{"compound": "Mn5Co", "space_group": "P-62m, no. 189", "method": "OFR2", "volume of the unit cell [Å³]": 61.22, "number of atoms in the cell": 6, "volume per atom [Å³]": 10.20}
{"compound": "RbNaMg2As2", "space_group": "P4mm, no. 99", "method": "PBEsol", "volume of the unit cell [Å³]": 158.0, "number of atoms in the cell": 6}
{"compound": "Sc4YN5", "space_group": "C2/m, no. 12", "method": "PBE", "volume of the unit cell [Å³]": 243.2, "number of atoms in the cell": 20}
{"compound": "Sr16Co7Nb8SbO48", "space_group": "C2/m, no. 12", "method": "r2SCAN+U", "volume of the unit cell (Z = 2) [Å³]": 2006, "volume per atom [Å³]": 12.54}
{"compound": "Hf4CN3", "space_group": "Pmmm", "method": "PBEsol", "volume of the unit cell (Z = 1) [Å³]": 92.95}
{"compound": "NiTeO3·H2O", "space_group": "Cmc21, no. 36", "method": "r2SCAN+U", "volume of the unit cell [Å³]": 420.8, "number of atoms in the cell": 32, "volume per atom [Å³]": 13.15}
{"compound": "KNbSe2", "space_group": "P63/mmc, no. 194", "method": "r2SCAN+rVV10", "volume of the unit cell [Å³]": 180.3, "number of atoms in the cell": 8}
{"compound": "In2PSb", "space_group": "R-3m", "method": "PBEsol", "volume of the unit cell (hexagonal axes) [Å³]": 290.9, "number of formula units Z": 3, "volume per atom [Å³]": 24.24}